Simulation summary

- VPS3 in R-3: derived from the RPA on the spins' coupling (on r²SCAN+U's orbitals) RPA stabilisation of the most favourable antiparallel state with respect to the ferromagnet 181 meV per magnetic atom
- Mn3Ga2O8 in C2/m: derived from the RPA on the spins' coupling (on r²SCAN+U's orbitals) RPA stabilisation of the most favourable antiparallel state with respect to the ferromagnet 21 meV per magnetic atom